Within r²SCAN, the (210) face of cubic Cu2LiSi (space group #225) is found to have a surface energy σ of 1.33 J/m^2.
Within r²SCAN, the (110) face of cubic rhenium monosilicide (ReSi) (space group #198) is found to have a surface energy σ of 2.45 J/m^2.
Within r²SCAN, the (111) face of cubic Ga6Ir7Y4 (space group #229) is found to have a surface energy σ of 1.58 J/m^2.
The (010) face of orthorhombic La2RhSn4 (space group #38) (11.5 Å thick) was studied in HSE (remark: doubtful: it includes the strain energy of another functional's geometry), where its surface energy σ equals 1.13 J/m^2.
Within PET-OMat-S (machine-learned potential), the (110) face of cubic AlCoIrMg (space group #216) (4.2 Å thick) is found to have a surface energy σ of 1.52 J/m^2.
The (001) face of monoclinic SbSe7Sn4 (space group #8) was studied in r2SCAN+rVV10, where its surface energy σ equals 0.22 J/m^2.
Within r²SCAN, the (023) face of orthorhombic BaLa2O4 (space group #63) is found to have a surface energy σ of 0.83 J/m^2.
Within r²SCAN, the (102) face of orthorhombic Ag3InLa3Mg2 (space group #38) is found to have a surface energy σ of 0.90 J/m^2.
Within r²SCAN, the (11-21) face of hexagonal AgGeLu (space group #189) is found to have a surface energy σ of 1.25 J/m^2.
Within r²SCAN, the (11-20) surface of IrB (space group P-6m2) (4.5 Å film) is found to have a surface energy σ of 2.42 J/m^2.
Within r²SCAN, the (0001) face of T2-Al2C2Mg (space group #164) (terminated by Al over C) is found to have a surface energy σ of 1.36 J/m^2.
The (010) surface of BaGa2SiS6 (space group P1) was studied in r²SCAN, where its surface energy σ equals 0.41 J/m^2.
Within r²SCAN, the (311) face of orthorhombic IrTa (space group #51) (remark: perhaps lowered by a distortion) is found to have a surface energy σ of 2.57 J/m^2.
Within r²SCAN, the (010) surface of SiB3 (space group Imma) (remark: may be polar) is found to have a surface energy σ of 2.12 J/m^2.
Within HSE, the (010) face of orthorhombic CaIn4MgNi2 (space group #38) (10.5 Å thick) (remark: doubtful: it includes the strain energy of another functional's geometry) is found to have a surface energy σ of 1.03 J/m^2.
Within r²SCAN, the (001) face of monoclinic Ga3Mg9Sr (space group #12) (terminated by half a layer of MgGa over 2 Mg) is found to have a surface energy σ of 0.80 J/m^2.
Within LDA, the (100) face of monoclinic Cu2In2Sb (space group #12) (4.3 Å thick) (remark: doubtful: it includes the strain energy of another functional's geometry) is found to have a surface energy σ of 0.75 J/m^2.
The (110) face of cubic RhSnZn (space group #216) (10.7 Å thick) was studied in GGA-PBEsol, where its surface energy σ equals 1.15 J/m^2.
The (01-12) face of trigonal In2Pt2Sc (space group #164) was studied in r2SCAN+rVV10, where its surface energy σ equals 1.47 J/m^2.
The (010) face of monoclinic HfKO3 (space group #15) (11.4 Å thick) was studied in SevenNet-l3i5 (machine-learned potential), where its surface energy σ equals 1.08 J/m^2.
Within GGA-PBEsol, the (100) face of tetragonal BaCaLa (space group #129) (7.8 Å thick) is found to have a surface energy σ of 0.59 J/m^2.
Within r²SCAN, the (011) face of triclinic B5F4H20P5 (space group #1) is found to have a surface energy σ of 0.12 J/m^2.
The (130) face of orthorhombic strontium molybdate(IV) was studied in r²SCAN, where its surface energy σ equals 1.45 J/m^2.
The (121) face of orthorhombic As2GaNi8 (space group #71) (nonmagnetic calculation) was studied in GGA-PBEsol, where its surface energy σ equals 1.77 J/m^2.